DFT results

crystal & space group & method & energy offset between the first and second valence bands [eV] \\
\hline
triclinic C28H28Cu2I2N6S2 & P-1, no. 2 & r2SCAN+rVV10 & 0.03 \\